ordered BaSe<sub>0.5</sub>Te<sub>0.5</sub> (No. 166)
functional: PET-OMAD-S (machine-learned potential)
incompressibility: 34 GPa

CaIrPdGa2 (P4/nmm)
functional: DFT-r2SCAN
incompressibility: 115 GPa

lithium platinate (No. 12)
functional: DFT-PBEsol
incompressibility: 112 GPa

Pt<sub>3</sub>AgSn<sub>4</sub> (No. 164)
functional: DFT-r2SCAN
incompressibility: 113 GPa

orthorhombic SrSnO3 (Pnma)
functional: DFT-r2SCAN
incompressibility: 162 GPa

KCd<sub>2</sub>GaSe<sub>4</sub> (No. 82)
functional: PET-OMat-S (machine-learned potential)
incompressibility: 36 GPa

LaYZr<sub>2</sub> (No. 99)
functional: DFT-r2SCAN
incompressibility: 40 GPa

Li2Cu3Ge (R-3m)
functional: DFT-r2SCAN
incompressibility: 83 GPa

monoclinic thorium dicarbide
functional: DFT-r2SCAN
incompressibility: 124 GPa

V<sub>2</sub>RhGa (No. 139)
functional: DFT-PBEsol
incompressibility: 210 GPa

Cu<sub>2</sub>MgGeTe<sub>4</sub> (No. 121)
functional: r2SCAN+rVV10
incompressibility: 53 GPa

strontium arsenide (No. 62)
functional: r2SCAN+rVV10
incompressibility: 39 GPa